Formula & Symmetry & System & Theory & Electron effective mass m* [m_0] & experiment \\
\hline
SrTmCuSe3 & Cmcm & - & r2SCAN meta-GGA & 0.58 & - \\
C13H9CoN5O5 & C2/c & - & r2SCAN+rVV10 & 13.00 & - \\
HgInBr$_4$ & No. 2 & lattice parameters set to HgGaBr$_4$ values & HSE06+D3(BJ) & 0.75 & - \\
ordered Mg$_{0.2}$Cd$_{0.8}$Te & No. 160 & - & DFT-LDA & 0.07 & - \\
cinnabar-type HgSe & No. 154 & shear strain of +3.6% between the [11$\bar{2}$0] and [1$\bar{1}$00] directions & optB88-vdW & 0.59 & unstrained HgSe (zinc blende, F-43m): electron mass = 0.03 m_e \\
BaCaBiBr & No. 166 & - & DFT (PBEsol) & 0.64 & - \\
LiHoO2 & P21/c & - & r2SCAN meta-GGA & 0.47 & - \\
epsilon-GaTe & - & - & r2SCAN+rVV10 & 0.38 & - \\
Mg4ZnS2Se3 & Imm2 & - & r2SCAN meta-GGA & 0.22 & - \\
ordered Cd$_{0.875}$Zn$_{0.125}$Se & No. 156 & - & DFT (PBEsol) & 0.06 & - \\
C$_{10}$H$_8$N$_2$S & No. 2 & under 3 GPa pressure & HISS & 2.16 & - \\
Fr$_2$PdCl$_6$ & No. 225 & - & r2SCAN+rVV10 & 1.10 & - \\